Simulation summary

[optPBE-vdW] GeSe2O6 (space group P21/c): unit-cell volume = 259.0 Å³, number of formula units Z = 2, volume per atom = 14.39 Å³
[r²SCAN] SrRhTeO6 (space group P-31c): unit-cell volume = 253.8 Å³, number of formula units Z = 2, volume per atom = 14.10 Å³
[r²SCAN] Zn2PtO4 (space group P4122): unit-cell volume (28 atoms) = 311.6 Å³
[r²SCAN+rVV10] Ti3Nb3W2O16 (space group C2): unit-cell volume (Z = 2) = 532.8 Å³
[r²SCANh] PtGa15RhSn7O40 (space group P1): unit-cell volume (64 atoms) = 762.2 Å³
[r²SCAN] Fr4Na3AgS4 (space group C2/m): unit-cell volume = 875.3 Å³, number of atoms in the cell = 24
[MACE-MPA-0 (machine-learned potential)] copper aluminum ditelluride (space group Fdd2): unit-cell volume = 905.3 Å³, number of atoms in the cell = 32
[PET-MAD-S 1.6 (machine-learned potential)] Y2ScAlN4 (space group Pmmm): unit-cell volume = 100.5 Å³, number of formula units Z = 1, volume per atom = 12.57 Å³
[r²SCAN] K2TeI2Cl4 (space group I4/m): unit-cell volume (18 atoms) = 629.5 Å³, volume per atom = 34.97 Å³
[r²SCAN] AgPdRhO4 (space group Imma): unit-cell volume = 344.7 Å³, number of atoms in the cell = 28
[PET-OMat-S (machine-learned potential)] Ca2HfZrAs4 (space group P2/m): unit-cell volume = 185.0 Å³, number of formula units Z = 1
[PET-MAD-S 1.6+D3(BJ) (machine-learned potential)] Al2SeS (space group P3m1): unit-cell volume = 186.0 Å³, number of formula units Z = 2
[HSE06] Pb7SnSe8 (space group Fm-3m): unit-cell volume (64 atoms) = 1862 Å³
[r²SCAN] Li5Ca2Mg5C6P6 (space group P3m1): unit-cell volume = 398.6 Å³, number of atoms in the cell = 24
[LDA] Ge7Si (space group Cm): unit-cell volume = 355.2 Å³, number of formula units Z = 2
[r²SCANh] galenobismutite (PbBi2S4) (remark: it relaxed far from the starting structure): unit-cell volume = 727.7 Å³, number of formula units Z = 4
[HSE06] AgSbTe2 (space group Amm2): unit-cell volume (Z = 2) = 223.1 Å³
[r²SCAN] TiTaNbN3 (space group P3m1): unit-cell volume (Z = 1) = 61.97 Å³
[SG4] AgAu4SbSn2 (space group Pmm2): unit-cell volume (Z = 1) = 162.2 Å³
[PET-OMat-S (machine-learned potential)] MoCoCuAl6 (space group I4mm): unit-cell volume (Z = 2) = 298.9 Å³
[r²SCAN] CsCoS2 (space group C2/c): unit-cell volume (16 atoms) = 463.7 Å³
[r²SCAN+rVV10] FeP3N6 (space group P63mc): unit-cell volume = 292.2 Å³, number of atoms in the cell = 20
[LDA] Ca2InN (space group Cmcm): unit-cell volume = 326.7 Å³, number of formula units Z = 4, volume per atom = 20.42 Å³
[PBE+D3] ordered In0.25Ga0.5Al0.25Sb (space group Pm): unit-cell volume (8 atoms) = 245.5 Å³